Simulation summary

r2SCAN predicts that VReO6 [P1, triclinic] has a unit cell volume (8 atoms) of 104.2 Å³.
PET-OMat-S (machine-learned potential) predicts that Zr4AlIn [Pmma, orthorhombic] has a cell volume (12 atoms) of 259.1 Å³.